1. TiMoSe3Te (P3m1, #156): rVV10 lowest optical phonon at the zone centre (negative if imaginary) 22.26 cm⁻¹